DFT results

compound  symmetry  functional  result
In5Sb4Bi  R3m  PBE+D3(BJ)  unit-cell volume (hexagonal axes, Z = 3) 1080 Å³
BeAlF5  P4/n, no. 85  r²SCAN  cell volume (14 atoms) 137.9 Å³